{"compound": "TaRuAs", "space_group": "F-43m", "system": "(111) surface, ending in As over Ru, from the bulk band edges", "method": "HSE06", "surface electron affinity (EA) [eV]": 4.2}